Task: estimate the r2SCAN+SOC result for ZnIn2Te4 in P-42m, no. 111.
Answer: valence-band split-off energy 0.79 eV, valence-band spin splitting 0.00 meV, α (VB spin splitting) 0.14 eV Å, conduction-band spin splitting 34 meV and spin-splitting parameter α of the conduction band 0.81 eV Å

Q: What does r2SCAN+SOC give for Ba2Cu2ThTe5 in C2/m, no. 12?
A: The valence-band split-off energy is 0.47 eV, the valence-band spin splitting is 0.00 meV, the α (VB spin splitting) is 0.00 eV Å, the conduction-band spin splitting is 0.00 meV and the spin-splitting parameter α of the conduction band is 0.00 eV Å.

Task: estimate the r2SCAN+SOC result for spinel ZnSc2O4.
Answer: valence-band split-off energy 0.017 eV, valence-band spin splitting 0.00 meV, α (VB spin splitting) 0.00 eV Å, conduction-band spin splitting 0.00 meV and spin-splitting parameter α of the conduction band 0.00 eV Å

Task: estimate the r2SCAN+SOC result for ordered In0.875Al0.125P in F-43m, no. 216.
Answer: valence-band split-off energy 0.095 eV, valence-band spin splitting 0.00 meV and conduction-band spin splitting 0.00 meV

Task: estimate the r2SCAN+SOC result for Zn3BeSe4 in P-43m.
Answer: valence-band split-off energy 0.38 eV, valence-band spin splitting 0.00 meV and conduction-band spin splitting 0.00 meV

Task: estimate the r2SCAN+SOC result for LiRaAs in P6_3/mmc, no. 194.
Answer: valence-band split-off energy 0.35 eV, valence-band spin splitting 0.00 meV, α (VB spin splitting) 0.00 eV Å, conduction-band spin splitting 0.00 meV and spin-splitting parameter α of the conduction band 0.00 eV Å

Q: What does r2SCAN+SOC give for Li3Tl3PtO8 in R-3m?
A: The valence-band split-off energy is 0.25 eV, the valence-band spin splitting is 0.00 meV, the α (VB spin splitting) is 0.00 eV Å, the conduction-band spin splitting is 0.00 meV and the spin-splitting parameter α of the conduction band is 0.00 eV Å.

Task: estimate the r2SCAN+SOC result for LiAg2AsSe4 in I-4, no. 82.
Answer: valence-band split-off energy 0.22 eV, valence-band spin splitting 18 meV, α (VB spin splitting) 0.31 eV Å and conduction-band spin splitting 0.00 meV